First-principles data

r2SCAN+rVV10 with HSE06 band edges gives Tm on In's site in BaIn2Se4 [Fddd] (site 32h at 0.09 0.3 0.25) a zero-phonon line for hole capture in charge state -2 of 2.16 eV, a reorganisation energy λ for hole capture by a centre of charge -2 of 0.51 eV, a mean phonon energy ħω for hole capture at q = -2 of 15 meV, a HR factor S, lower limit (h⁺ capture, charge state -2) of 33.7, a classical barrier for nonradiative hole capture in charge state -2 of 1.31 eV and a luminescence band maximum for radiative capture of a hole by the defect with charge -2 of 1.64 eV.

r2SCAN with HSE06 band edges predicts that S on O's site in B-type Sc2O3 [C2/m] (site 2a at 0 0 0) (remark: further charges may be stable) has a 0–0 transition energy for electron capture starting from charge state +2 of 3.63 eV, a structural relaxation energy after a defect of charge +2 captures an electron of 2.87 eV, an average phonon energy for electron capture in charge state +2 of 39 meV, a lower bound on the Huang–Rhys factor S for electron capture in charge state +2 of 72.8 and a classical nonradiative multiphonon (NMP) barrier for electron capture in charge state +2 of 0.05 eV.

r2SCAN with HSE06 band edges predicts that N at the O position (NO) in SrGa2Ge2O8 [P21/c] (4e site (0.26, 0.63, 0.0)) (remark: further charges may be stable) has a zero-phonon line for hole capture in charge state -1 of 3.01 eV, a reorganisation energy λ for hole capture by a centre of charge -1 of 1.33 eV, a mean phonon energy ħω for hole capture at q = -1 of 52 meV, a HR factor S, lower limit (h⁺ capture, charge state -1) of 25.5, a classical barrier for nonradiative hole capture in charge state -1 of 0.53 eV and a luminescence band maximum for radiative capture of a hole by the defect with charge -1 of 1.68 eV.

r2SCAN with HSE06 band edges gives a Ba-on-Y antisite (BaY) in BaY4Si5O17 [P21/m] (Wyckoff position 4f (0.35, 0.66, 0.02)) (remark: further charges may be stable) a 0–0 transition energy for electron capture starting from charge state 0 of 4.89 eV, a structural relaxation energy after a defect of charge 0 captures an electron of 1.32 eV, an average phonon energy for electron capture in charge state 0 of 73 meV, a lower bound on the Huang–Rhys factor S for electron capture in charge state 0 of 18.1, a classical nonradiative multiphonon (NMP) barrier for electron capture in charge state 0 of 2.41 eV and an emission peak energy for radiative electron capture in charge state 0 of 3.57 eV.

r2SCAN+rVV10 with HSE06 band edges predicts that the Se self-interstitial (Se(i)) in Ba2SiSe4 [P21/m] has a zero-phonon line for hole capture in charge state -2 of 2.22 eV, a reorganisation energy λ for hole capture by a centre of charge -2 of 0.73 eV, a mean phonon energy ħω for hole capture at q = -2 of 15 meV, a HR factor S, lower limit (h⁺ capture, charge state -2) of 49.6, a classical barrier for nonradiative hole capture in charge state -2 of 0.76 eV and a luminescence band maximum for radiative capture of a hole by the defect with charge -2 of 1.49 eV.

r2SCAN with HSE06 band edges predicts that N at the O position (NO) in Sr3(BO3)P [P63/mmc] (remark: further charges may be stable) has a 0–0 transition energy for electron capture starting from charge state 0 of 1.84 eV, a structural relaxation energy after a defect of charge 0 captures an electron of 0.74 eV, an average phonon energy for electron capture in charge state 0 of 72 meV, a lower bound on the Huang–Rhys factor S for electron capture in charge state 0 of 10.3, a classical nonradiative multiphonon (NMP) barrier for electron capture in charge state 0 of 0.41 eV and an emission peak energy for radiative electron capture in charge state 0 of 1.10 eV.

r2SCAN with HSE06 band edges gives a Li-on-Pr antisite (LiPr) in LiPrO2 [P21/c] (remark: further charges may be stable) a 0–0 transition energy for electron capture starting from charge state -1 of 3.78 eV, a structural relaxation energy after a defect of charge -1 captures an electron of 1.18 eV, an average phonon energy for electron capture in charge state -1 of 46 meV, a lower bound on the Huang–Rhys factor S for electron capture in charge state -1 of 25.4, a classical nonradiative multiphonon (NMP) barrier for electron capture in charge state -1 of 1.44 eV and an emission peak energy for radiative electron capture in charge state -1 of 2.60 eV.

DFT-HSE06 predicts that Ni at the W position (NiW) in 2H-WSe2 [P63/mmc] (remark: further charges may be stable) has a 0–0 transition energy for electron capture starting from charge state 0 of 0.88 eV, a structural relaxation energy after a defect of charge 0 captures an electron of 0.06 eV, an emission peak energy for radiative electron capture in charge state 0 of 0.81 eV and an emission FWHM at 300 K for electron capture in charge state 0 of 0.14 eV.

r2SCAN with HSE06 band edges predicts that Sr vacancy in Ruddlesden-Popper SrLa2Al2O7 [I4/mmm] has a 0–0 transition energy for electron capture starting from charge state -1 of 3.30 eV, a structural relaxation energy after a defect of charge -1 captures an electron of 1.33 eV, an average phonon energy for electron capture in charge state -1 of 58 meV, a lower bound on the Huang–Rhys factor S for electron capture in charge state -1 of 22.8, a classical nonradiative multiphonon (NMP) barrier for electron capture in charge state -1 of 0.73 eV and an emission peak energy for radiative electron capture in charge state -1 of 1.97 eV.

r2SCAN+rVV10 with HSE06 band edges predicts that Se vacancy in CdInPSe [R3m] has a zero-phonon line for hole capture in charge state +1 of 0.97 eV, a reorganisation energy λ for hole capture by a centre of charge +1 of 0.75 eV, a mean phonon energy ħω for hole capture at q = +1 of 12 meV, a HR factor S, lower limit (h⁺ capture, charge state +1) of 62.4 and a classical barrier for nonradiative hole capture in charge state +1 of 0.02 eV.

r2SCAN+rVV10 with HSE06 band edges predicts that the Pd self-interstitial (Pd(i)) in PdSe2O5 [C2/c] has a 0–0 transition energy for electron capture starting from charge state +1 of 1.57 eV, a structural relaxation energy after a defect of charge +1 captures an electron of 0.52 eV, an average phonon energy for electron capture in charge state +1 of 37 meV, an emission peak energy for radiative electron capture in charge state +1 of 1.04 eV and an emission FWHM at 300 K for electron capture in charge state +1 of 0.42 eV.

r2SCAN with HSE06 band edges predicts that F on O's site in Ba2CaC6O6N6 [R-3] (remark: further charges may be stable) has a zero-phonon line for hole capture in charge state -1 of 3.57 eV, a reorganisation energy λ for hole capture by a centre of charge -1 of 1.61 eV, a mean phonon energy ħω for hole capture at q = -1 of 108 meV, a classical barrier for nonradiative hole capture in charge state -1 of 0.60 eV, a luminescence band maximum for radiative capture of a hole by the defect with charge -1 of 1.96 eV and a PL band width W(300 K) for hole capture by the -1 state of 0.99 eV.

r2SCAN with HSE06 band edges predicts that N at the O position (NO) in CaTe2O5 [P21/c] (4e site (0.2, 0.52, 0.85)) has a 0–0 transition energy for electron capture starting from charge state 0 of 3.19 eV, a structural relaxation energy after a defect of charge 0 captures an electron of 1.32 eV, an average phonon energy for electron capture in charge state 0 of 45 meV, a lower bound on the Huang–Rhys factor S for electron capture in charge state 0 of 29.5, a classical nonradiative multiphonon (NMP) barrier for electron capture in charge state 0 of 0.66 eV and an emission peak energy for radiative electron capture in charge state 0 of 1.87 eV.

r2SCAN with HSE06 band edges gives Se at the O position (SeO) in m-ZrO2 (4e site (0.43, 0.17, 0.66)) (remark: further charges may be stable) a 0–0 transition energy for electron capture starting from charge state +2 of 2.68 eV and a structural relaxation energy after a defect of charge +2 captures an electron of 2.08 eV.

r2SCAN with HSE06 band edges predicts that Sn on Zn's site in Cu2ZnSnS4 [Pmn21] (remark: further charges may be stable) has a zero-phonon line for hole capture in charge state 0 of 0.69 eV, a reorganisation energy λ for hole capture by a centre of charge 0 of 0.29 eV, a mean phonon energy ħω for hole capture at q = 0 of 22 meV, a HR factor S, lower limit (h⁺ capture, charge state 0) of 12.8, a classical barrier for nonradiative hole capture in charge state 0 of 0.14 eV and a luminescence band maximum for radiative capture of a hole by the defect with charge 0 of 0.40 eV.

r2SCAN+rVV10 with HSE06 band edges gives Si at the B position (SiB) in BPS4 [I222] a zero-phonon line for hole capture in charge state 0 of 2.09 eV, a reorganisation energy λ for hole capture by a centre of charge 0 of 1.23 eV, a mean phonon energy ħω for hole capture at q = 0 of 27 meV, a HR factor S, lower limit (h⁺ capture, charge state 0) of 45.4, a classical barrier for nonradiative hole capture in charge state 0 of 0.15 eV and a luminescence band maximum for radiative capture of a hole by the defect with charge 0 of 0.85 eV.

r2SCAN with HSE06 band edges predicts that a Ti-on-Mg antisite (TiMg) in karrooite (MgTi2O5) (remark: further charges may be stable) has a zero-phonon line for hole capture in charge state +1 of 3.73 eV, a reorganisation energy λ for hole capture by a centre of charge +1 of 0.82 eV, a mean phonon energy ħω for hole capture at q = +1 of 82 meV, a HR factor S, lower limit (h⁺ capture, charge state +1) of 10.1, a classical barrier for nonradiative hole capture in charge state +1 of 2.56 eV and a luminescence band maximum for radiative capture of a hole by the defect with charge +1 of 2.90 eV.

r2SCAN with HSE06 band edges gives Sn on In's site in AgBi2InS5 [Cmc21] a zero-phonon line for hole capture in charge state -1 of 0.98 eV, a reorganisation energy λ for hole capture by a centre of charge -1 of 0.38 eV, a mean phonon energy ħω for hole capture at q = -1 of 26 meV, a HR factor S, lower limit (h⁺ capture, charge state -1) of 14.4, a classical barrier for nonradiative hole capture in charge state -1 of 0.24 eV and a luminescence band maximum for radiative capture of a hole by the defect with charge -1 of 0.60 eV.

r2SCAN+rVV10 with HSE06 band edges predicts that N on O's site in dehydroxylated pyrophyllite (Al2Si4O11) [P-1] (site 2i at 0.4 0.18 0.63) has a 0–0 transition energy for electron capture starting from charge state 0 of 3.89 eV, a structural relaxation energy after a defect of charge 0 captures an electron of 1.42 eV, an average phonon energy for electron capture in charge state 0 of 99 meV, a lower bound on the Huang–Rhys factor S for electron capture in charge state 0 of 14.3 and an emission peak energy for radiative electron capture in charge state 0 of 2.48 eV.

r2SCAN with HSE06 band edges predicts that the Sn self-interstitial (Sn(i)) in beta-SnB4O7 (remark: further charges may be stable) has a 0–0 transition energy for electron capture starting from charge state +4 of 2.78 eV, a structural relaxation energy after a defect of charge +4 captures an electron of 1.17 eV, an average phonon energy for electron capture in charge state +4 of 94 meV, a lower bound on the Huang–Rhys factor S for electron capture in charge state +4 of 12.4 and an emission peak energy for radiative electron capture in charge state +4 of 1.62 eV.

r2SCAN with HSE06 band edges gives a H interstitial defect (H(i)) in beta-RbSmMo2O8 a zero-phonon line for hole capture in charge state 0 of 3.85 eV, a reorganisation energy λ for hole capture by a centre of charge 0 of 1.17 eV, a mean phonon energy ħω for hole capture at q = 0 of 76 meV, a classical barrier for nonradiative hole capture in charge state 0 of 1.54 eV, a luminescence band maximum for radiative capture of a hole by the defect with charge 0 of 2.68 eV and a PL band width W(300 K) for hole capture by the 0 state of 0.74 eV.

r2SCAN+rVV10 with HSE06 band edges predicts that a Mg vacancy defect (VMg) in ordered Mg0.25Cd0.25Zn0.5Se [I-42m] (remark: further charges may be stable) has a 0–0 transition energy for electron capture starting from charge state -1 of 1.22 eV, a structural relaxation energy after a defect of charge -1 captures an electron of 0.43 eV, an average phonon energy for electron capture in charge state -1 of 17 meV, a lower bound on the Huang–Rhys factor S for electron capture in charge state -1 of 25.7, a classical nonradiative multiphonon (NMP) barrier for electron capture in charge state -1 of 0.36 eV and an emission peak energy for radiative electron capture in charge state -1 of 0.79 eV.

r2SCAN with HSE06 band edges predicts that the Sc self-interstitial (Sc(i)) in Ba3Sc4O9 [R-3m] (remark: further charges may be stable) has a zero-phonon line for hole capture in charge state +2 of 3.91 eV, a reorganisation energy λ for hole capture by a centre of charge +2 of 0.76 eV, a mean phonon energy ħω for hole capture at q = +2 of 64 meV, a HR factor S, lower limit (h⁺ capture, charge state +2) of 11.9, a classical barrier for nonradiative hole capture in charge state +2 of 3.24 eV and a luminescence band maximum for radiative capture of a hole by the defect with charge +2 of 3.15 eV.

DFT-HSE06 gives Si on N's site in β-Si3N4 [P63/m] (site 2c at 1/3 2/3 0.25) (remark: further charges may be stable) a zero-phonon line for hole capture in charge state -1 of 4.17 eV, a reorganisation energy λ for hole capture by a centre of charge -1 of 0.75 eV, a mean phonon energy ħω for hole capture at q = -1 of 88 meV, a HR factor S, lower limit (h⁺ capture, charge state -1) of 8.6, a classical barrier for nonradiative hole capture in charge state -1 of 3.88 eV and a luminescence band maximum for radiative capture of a hole by the defect with charge -1 of 3.42 eV.

r2SCAN+rVV10 with HSE06 band edges gives S at the O position (SO) in C12H10Dy2O16 [P-1] (2i site at (0.19, 0.44, 0.43)) a 0–0 transition energy for electron capture starting from charge state +1 of 3.67 eV, a structural relaxation energy after a defect of charge +1 captures an electron of 0.92 eV, an average phonon energy for electron capture in charge state +1 of 94 meV, a classical nonradiative multiphonon (NMP) barrier for electron capture in charge state +1 of 2.07 eV, an emission peak energy for radiative electron capture in charge state +1 of 2.75 eV and an emission FWHM at 300 K for electron capture in charge state +1 of 0.71 eV.

r2SCAN+rVV10 with HSE06 band edges predicts that interstitial Li in V2O3(SeO3)2 [P21/c] (remark: further charges may be stable) has a zero-phonon line for hole capture in charge state 0 of 2.51 eV, a reorganisation energy λ for hole capture by a centre of charge 0 of 0.58 eV, a mean phonon energy ħω for hole capture at q = 0 of 90 meV, a HR factor S, lower limit (h⁺ capture, charge state 0) of 6.4, a classical barrier for nonradiative hole capture in charge state 0 of 1.61 eV and a luminescence band maximum for radiative capture of a hole by the defect with charge 0 of 1.93 eV.

DFT-HSE06 gives a W interstitial defect (W(i)) in fluorite CeO2 a 0–0 transition energy for electron capture starting from charge state +5 of 1.79 eV, a structural relaxation energy after a defect of charge +5 captures an electron of 0.66 eV, an average phonon energy for electron capture in charge state +5 of 56 meV, a classical nonradiative multiphonon (NMP) barrier for electron capture in charge state +5 of 0.49 eV, an emission peak energy for radiative electron capture in charge state +5 of 1.14 eV and an emission FWHM at 300 K for electron capture in charge state +5 of 0.51 eV.

r2SCAN with HSE06 band edges predicts that a Zn vacancy defect (VZn) in Ba3ZnON2 [P4/mmm] has a 0–0 transition energy for electron capture starting from charge state +3 of 0.82 eV, a structural relaxation energy after a defect of charge +3 captures an electron of 0.70 eV, an average phonon energy for electron capture in charge state +3 of 103 meV and a classical nonradiative multiphonon (NMP) barrier for electron capture in charge state +3 of 0.01 eV.

r2SCAN+rVV10 with HSE06 band edges gives an Y vacancy defect (VY) in YSbS3 [P21/m] (remark: further charges may be stable) a 0–0 transition energy for electron capture starting from charge state +3 of 1.21 eV, a structural relaxation energy after a defect of charge +3 captures an electron of 0.95 eV, an average phonon energy for electron capture in charge state +3 of 15 meV, a lower bound on the Huang–Rhys factor S for electron capture in charge state +3 of 63.5 and a classical nonradiative multiphonon (NMP) barrier for electron capture in charge state +3 of 0.02 eV.

r2SCAN with HSE06 band edges predicts that S at the F position (SF) in Ba2InO3F [P4/nmm] (remark: further charges may be stable) has a 0–0 transition energy for electron capture starting from charge state 0 of 2.99 eV, a structural relaxation energy after a defect of charge 0 captures an electron of 0.95 eV, an average phonon energy for electron capture in charge state 0 of 41 meV, a lower bound on the Huang–Rhys factor S for electron capture in charge state 0 of 23.1, a classical nonradiative multiphonon (NMP) barrier for electron capture in charge state 0 of 1.11 eV and an emission peak energy for radiative electron capture in charge state 0 of 2.04 eV.

r2SCAN with HSE06 band edges gives Mg at the Er position (MgEr) in ErMoO4Cl [C2/m] a 0–0 transition energy for electron capture starting from charge state 0 of 2.68 eV, a structural relaxation energy after a defect of charge 0 captures an electron of 1.36 eV, an average phonon energy for electron capture in charge state 0 of 36 meV, a lower bound on the Huang–Rhys factor S for electron capture in charge state 0 of 38.2, a classical nonradiative multiphonon (NMP) barrier for electron capture in charge state 0 of 0.32 eV and an emission peak energy for radiative electron capture in charge state 0 of 1.32 eV.

r2SCAN with HSE06 band edges gives a Ga vacancy defect (VGa) in beta-Ga2Se3 (on the 4a site, fractional coordinates 0, 0.09, 0) a zero-phonon line for hole capture in charge state -2 of 1.51 eV, a reorganisation energy λ for hole capture by a centre of charge -2 of 0.90 eV, a mean phonon energy ħω for hole capture at q = -2 of 9 meV, a HR factor S, lower limit (h⁺ capture, charge state -2) of 96.9, a classical barrier for nonradiative hole capture in charge state -2 of 0.10 eV and a luminescence band maximum for radiative capture of a hole by the defect with charge -2 of 0.61 eV.